Calculated properties

GaInSSe₃Zn in P1 (at 300 K) was studied in r2SCAN+rVV10, where its size of cubic forces relative to harmonic forces in per cent for classical thermal motion equals 19, its percentage contribution of four-phonon processes to the scattering of heat-carrying phonons equals 9 and its percent of lattice heat conduction due to interband phonon tunneling equals 1. Na3Sr3GaP4 in P63mc was studied in r2SCAN and r2SCAN+rVV10 (remark: signs depend on the cell's orientation), where its r33 equals -2.47 pm/V, its r13 equals 1.93 pm/V and its r51 equals 1.68 pm/V. Within r2SCAN, AcScRuO6 in P312 is found to have an atomic volume of 14 Å3/atom. C₅Nb₆ in P3₁12 was studied in r2SCAN, where its niobium 4d density of states at the Fermi energy per eV per niobium atom equals 0.48 and its carbon 2p density of states at the Fermi energy per eV per carbon atom equals 0.098. Ni₂Pd₃ in P3̄m1 (u: 3.0, j: 0.4, double counting: fixed, bands: r2scan, kelvin: 600) was studied in r2SCAN+DMFT at 600 K with U = 3 eV, J = 0.4 eV and a fixed double counting, paramagnetic, where its charge gap of the paramagnetic DMFT solution equals 0.0 eV, its correlation-induced mass enhancement calculated with DMFT equals 1.40, its Sommerfeld constant per formula unit calculated within DMFT equals 46.1 mJ/(mol K²), its largest dynamically screened local magnetic moment along a single axis in the paramagnetic phase (DMFT) equals 0.40 Bohr magnetons and its largest unscreened (instantaneous) local moment along one axis within DMFT equals 1.04 Bohr magnetons. Ag₄Al₂La in I4/mmm was studied in PET-OMat-S (machine-learned potential), where its lowest zone-center optical phonon frequency (negative if imaginary) equals 37.67 cm⁻¹. Within r2SCAN, RuSnY₄ in C2/c is found to have a density of electronic states at εF of 0.76 per eV per atom. Y2HfO5 in Cmcm was studied in PBEsol, where its atomic volume equals 15 Å3/atom. GaTeBr in P3m1 was studied in r2SCAN+D4, where its atomic volume equals 33 Å3/atom. AgGeInSe₄ in I4̄ was studied in r2SCAN+rVV10, where its total magnetic moment per atom equals 0.0 μB per atom. Within r2SCAN, Hf2Pd3Pt in P4mm is found to have a bare conduction-electron plasma energy Ep of 4.48 eV, a smallest eigenvalue of the unscreened plasma frequency tensor of 3.67 eV, a lowest plasmon excitation energy of 10.99 eV, an opaque-surface solar absorptance α_sol of 51 %, a visible light transmittance of a 10 nm film of 40 % and a width of the hyperbolic region of 0.00 eV. Ge₂STe in R3m (at 6 GPa) was studied in rVV10, where its lowest zone-center optical phonon frequency (negative if imaginary) equals 53.39 cm⁻¹. LaMg5Ga3 in Cmcm was studied in r2SCAN, where its number of 5d electrons per lanthanum atom in filled states equals 2.1, its centroid of the occupied La 5d PDOS (EF = 0) equals -1.85 eV, its number of 4f electrons per lanthanum atom in filled states equals 0.1, its centroid of the occupied La 4f PDOS (EF = 0) equals -1.00 eV, its number of 4s electrons per gallium atom in filled states equals 1.5 and its centroid of the occupied Ga 4s PDOS (EF = 0) equals -6.30 eV. Au₄Ga₂Sc₃ in C2/m was studied in r2SCAN, where its scandium 3d density of states at the Fermi energy per eV per scandium atom equals 0.67, its gold 5d density of states at the Fermi energy per eV per gold atom equals 0.077, its gallium 4s density of states at the Fermi energy per eV per gallium atom equals 0.021 and its gallium 4p density of states at the Fermi energy per eV per gallium atom equals 0.37. B4AsP3 in Cm was studied in HISS, where its incompressibility equals 175 GPa. Within HSE06, Se₂TeZr in Pm is found to have a valence-band Nv*K* at the HSE06 level of 3.9, a minimum effective mass of holes over all directions at the HSE06 level of 0.22 m0, a HSE06 hole effective mass along the heaviest direction of 3.64 m0, a smallest HSE06 direct gap between the top two valence bands near the band edge of 0.07 eV, an assured HSE06 complexity factor for holes of 3.9 and an assured hole DOS mass mdh calculated with the HSE06 hybrid functional of 1.33 m0. B2 LiPd was studied in r2SCAN, where its modulus of rigidity equals 32 GPa and its Young's modulus equals 85 GPa. BCo₃FeY in P6/mmm was studied in r2SCAN, where its ZPVE equals 44.7 meV per atom and its specific isochoric heat capacity cv at T = 298 K equals 0.395 J/g·K. CrHfN in P4/nmm was studied in r2SCAN + SOC, where its orbital moment of Hf for c-axis magnetisation equals -0.004 Bohr magnetons. Within r2SCAN, Mo3Te4 in R-3 (at 300 K) (remark: metallic, and in good metals electrons carry most of the heat; the lattice part leaves out scattering by electrons, so may be too high) is found to have a phonon thermal conductivity in the a direction inside one 100 nm grain of 2.2 W/(m·K), a b-axis κph within one 100 nm crystallite of 2.2 W/(m·K) and a lattice thermal conductivity κL of an individual 100 nm crystallite along the c axis of 2.1 W/(m·K). Within r2SCAN, the (111̄) facet of Al₄Tc in Cm is found to have an Ead of O using r²SCAN of -2.192 eV. Mg2LaTaO6 in R-3 was studied in HSE06, where its calculated minimum direct band gap equals 5.917 eV and its median optical excitation energy equals 10.20 eV. PPd₅Zn in P4/mmm was studied in r2SCAN, where its highest phonon energy ħω_max equals 41 meV. FeSn in C2/m was studied in r2SCAN, where its resistivity–mean free path product along the worst axis equals 24.8 ×10⁻¹⁶ Ω m² and its spin polarization of the current equals 59 %.